HgRuF6 (P-1) by r2SCAN → m_e* 2.50 m_e
Cl3 Cr1 F1 Rb2 (Immm) by r2SCAN+U+rVV10 → m_e* 3.20 m_e
Ge2 Sb1 Sc1 Te5 (P3m1), at a pressure of 2 GPa by HSE06 → m_e* 0.29 m_e
sodium vanadium chloride (NaVCl6) (R-3) by PBEsol (remark: doubtful) → m_e* 3.13 m_e
C7H6N4Te (P-1) by r2SCAN+D3(BJ) → m_e* 3.07 m_e
Ba2 La2 O2 S2 Se1 (C2/m) by PBEsol → m_e* 0.72 m_e
Cl2 Cs2 H2 Sr1 (I4/mmm) by r2SCAN+rVV10 → m_e* 1.30 m_e
Fr2 Np3 O14 Te2 (P-1) by r2SCAN → m_e* 15.00 m_e
BiTeSe (C2/m) by r2SCAN+rVV10 → m_e* 0.14 m_e
tetragonal WO3 (P4/ncc) by r2SCAN → m_e* 0.32 m_e; vs experiment: WO3 (P21/c): electron mass 0.9 m_e (298 K, approximate value)
Au4 Mg2 S5 Se3 (P1) by r2SCAN → m_e* 1.25 m_e
Ca2 Li2 O7 Si2 (P6122) by r2SCAN → m_e* 0.54 m_e
sodium lithium magnesium telluride (NaLiMgTe2) (I-4m2) by SCAN+rVV10 → m_e* 0.20 m_e
potassium lanthanum hafnium sulfide (K3La3HfS8) (R-3m) by r2SCAN+rVV10 → m_e* 0.73 m_e
lanthanum copper oxide (LaCu7O12) (Im-3) by r2SCAN → m_e* 1.60 m_e
Cl2 Cs3 I1 (P-3m1) by r2SCAN+rVV10 → m_e* 0.40 m_e
cadmium mercury zinc selenide (Cd2HgZnSe4) (I-4) by PBEsol (remark: doubtful: the gap is so narrow that the bands may be inverted) → m_e* 0.02 m_e
bismuth indium selenide (BiInSe3) (R3m) by r2SCAN+rVV10 → m_e* 0.30 m_e
thallium silver plutonium oxide (Tl2AgPu3O12) (C2/m) by r2SCAN → m_e* 2.30 m_e
Ba(C2H2O4)(C2O4)·2H2O (C2/c) by r2SCAN+rVV10 → m_e* 12.00 m_e
Cd4 Mg1 S2 Se3 (R3m) by r2SCAN → m_e* 0.14 m_e
bismuth cobalt sulfide (Bi4CoS7) (C2/m) by r2SCAN → m_e* 13.00 m_e
potassium gold iodide (K3AuI2) (Immm) by r2SCAN+rVV10 → m_e* 1.10 m_e
bismuth magnesium tin oxide (Bi2MgSnO6) (R3) by r2SCAN → m_e* 0.76 m_e
Cl1 Ho1 S1 (Pmmn) by r2SCAN+rVV10 → m_e* 0.75 m_e
Sm2Si2O7 (samarium pyrosilicate) (P21/c) by r2SCAN → m_e* 2.20 m_e
C8H2O3Br2 (P-1) by r2SCAN+rVV10 → m_e* 5.80 m_e
lithium protactinium tantalum oxide (LiPa2TaO8) (Cmmm) by r2SCAN → m_e* 5.50 m_e
CsGeO6Cl (P312) by LDA → m_e* 0.70 m_e
calcium zinc telluride (CaZn3Te4) (Pm) by r2SCAN+D3(BJ)-ATM → m_e* 0.13 m_e
Ca2Cu2ZnO2S2 (I4/mmm), +3% biaxial strain in the (100) plane, other dimensions held by PBEsol → m_e* 0.19 m_e
Mg2 Pb3 S4 Se1 (R3m) by TASK → m_e* 0.78 m_e